Computed values

monoclinic Cd5ZnSe3Te3 (space group No. 6) was studied in SevenNet-0 (machine-learned potential), where its conventional cell volume equals 382.7 Å³, its number of formula units Z equals 1 and its volume per atom equals 31.89 Å³.
Within MACE-MPA-0+D3(BJ) (machine-learned potential), triclinic BiNa2SbO4 (space group No. 1) is found to have a conventional cell volume of 364.2 Å³, a number of formula units Z of 3 and a volume per atom of 15.18 Å³.
trigonal HgCdSSe (space group No. 156) was studied in PBEsol, where its unit cell volume (4 atoms) equals 107.5 Å³.
Pd5Pt2Zn4 (space group C2/m) was studied in r2SCAN, where its volume of the conventional unit cell (22 atoms) equals 316.6 Å³.
AsSCl (space group P3m1) was studied in HSE06+D3(BJ), where its unit cell volume (3 atoms) equals 64.33 Å³.
tetragonal WGeSi (space group No. 107) was studied in PET-MAD-S 1.6 (machine-learned potential), where its unit cell volume (6 atoms) equals 85.07 Å³ and its volume per atom equals 14.18 Å³.
Within SevenNet-l3i5 (machine-learned potential), trigonal PdAg8 (space group No. 164) is found to have a volume of the conventional unit cell of 159.4 Å³ and a number of atoms in the cell of 9.
Within r2SCAN, tetragonal Mo3La2S12 (space group No. 113) is found to have a conventional cell volume of 1105 Å³ and a number of formula units Z of 2.
orthorhombic Al4Bi2O9 (space group No. 55) was studied in r²SCAN0, where its unit cell volume equals 351.3 Å³ and its number of atoms in the cell equals 30.
Within PBE, cubic Pb3Na (space group No. 221) is found to have a volume of the unit cell of 120.9 Å³ and a number of formula units Z of 1.
MgGeP2 (space group I-42d) was studied in r²SCAN+SOC, where its unit cell volume equals 352.9 Å³ and its number of formula units Z equals 4.
orthorhombic Hf3ScN4 (space group No. 65) was studied in r2SCAN, where its unit-cell volume (Z = 2) equals 184.2 Å³.
Sc4IrAg2Zn (space group R-3m) was studied in r2SCAN, where its unit cell volume (hexagonal axes, 24 atoms) equals 447.9 Å³.
Within PBEsol, tetragonal PbAlMn (space group No. 129) is found to have a cell volume of 108.8 Å³ and a number of formula units Z of 2.
Ir was studied in r2SCAN, where its volume of the conventional unit cell (4 atoms) equals 56.80 Å³.
Within PBE, cubic AlTa6Sb (space group No. 200) is found to have a cell volume V (Z = 1) of 145.1 Å³.